Crystal	Space group	Theory	Result
Sc4CoRu3C8	I-42m	vdW-DF3-opt1	mean density of states in a window of roughly ±0.4 eV centred on E_F 0.436 states/eV per atom
potassium thallium oxide (KTlO)	C2/m, monoclinic	DFT-r2SCAN	elastic stiffness C46 -2.7 GPa